Simulation summary

TaAs2 [C2/m] was studied in WC, where its unit cell volume equals 213.9 Å³ and its number of formula units Z equals 4.
Within MACE-MPA-0 (machine-learned potential), MgSiO3 [C2/m] is found to have a unit-cell volume (Z = 4) of 188.6 Å³ and a volume per atom of 9.432 Å³.
MoRu2Ni [P4/mmm] was studied in r2SCAN, where its cell volume equals 53.08 Å³ and its number of formula units Z equals 1.
Within r2SCAN, Ni4Fe4Ge3O16 [Pm] is found to have a unit-cell volume of 279.4 Å³ and a number of formula units Z of 1.
Within Stillinger-Weber (force field), CdS [P3m1] is found to have a cell volume (Z = 8) of 397.3 Å³.
Within LDA, IrNiSi [F-43m] is found to have a unit cell volume of 161.8 Å³ and a number of formula units Z of 4.
La4Ni3O8 [I4/mmm] was studied in r2SCAN, where its unit cell volume equals 406.1 Å³, its number of atoms in the cell equals 30 and its volume per atom equals 13.54 Å³.
Within r2SCANh, KSr2Ni2O6 [P-1] is found to have a unit cell volume (22 atoms) of 281.8 Å³ and a volume per atom of 12.81 Å³.
Within r2SCAN, Sm2ZnSb4 [P-4m2] is found to have a volume of the unit cell of 189.8 Å³ and a number of formula units Z of 1.
Within optB86b-vdW, ZrMoS4 [Cm] is found to have a conventional cell volume (12 atoms) of 233.9 Å³.
Within HSE06, In4AlP4As [R3m] is found to have a volume of the unit cell (hexagonal axes) of 752.4 Å³ and a number of formula units Z of 3.
Within PET-MAD-S 1.6 (machine-learned potential), Zn3Hg2S4Te [Imm2] is found to have a volume of the conventional unit cell of 472.8 Å³ and a number of formula units Z of 2.
ZnSnBi2 [Fm-3m] was studied in PBEsol, where its unit-cell volume (16 atoms) equals 419.3 Å³ and its volume per atom equals 26.21 Å³.
Co4Pd3Ni [Immm] was studied in PBEsol, where its unit cell volume equals 194.1 Å³, its number of formula units Z equals 2 and its volume per atom equals 12.13 Å³.
Within HSE06, RbKPb2As2 [P3m1] is found to have a unit cell volume of 208.1 Å³ and a number of formula units Z of 1.
Within PBE, monoclinic Ga2Se3 is found to have a unit cell volume of 524.8 Å³ and a number of formula units Z of 4.
Within PET-OMat-S (machine-learned potential), TiMoSiC3 [P3m1] is found to have a cell volume of 146.0 Å³ and a number of atoms in the cell of 12.
Within rigid-ion Morse (force field), BaO [P63/mmc] is found to have a unit-cell volume (Z = 2) of 103.5 Å³.
Within PBEsol, Co2AgPd [P21/m] is found to have a unit cell volume (Z = 2) of 105.6 Å³.
PbLaAlS4 [P21] was studied in r2SCAN, where its volume of the conventional unit cell equals 355.0 Å³ and its number of atoms in the cell equals 14.
Within r2SCAN+D3, cubic BAs is found to have a unit cell volume (Z = 4) of 108.1 Å³ and a volume per atom of 13.51 Å³.
Within r2SCAN, HgWO4 [C2/c] is found to have a volume of the unit cell of 328.3 Å³ and a number of atoms in the cell of 24.
NiAg2Al [F-43m] was studied in LDA, where its conventional cell volume (16 atoms) equals 226.3 Å³.
Within PBEsol, LaInF4 [C2/c] is found to have a volume of the unit cell (Z = 4) of 502.2 Å³.